DFT results

* Na2MgGeS4 in I-42m, tetragonal: PET-MAD-S 1.6+D3(BJ) (machine-learned potential) volume of the conventional unit cell 319.0 Å³, number of atoms in the cell 16, volume per atom 19.94 Å³
* CsYHgBr6 in P312, trigonal: r²SCAN+D3(BJ) volume of the conventional unit cell 362.2 Å³, number of formula units Z 1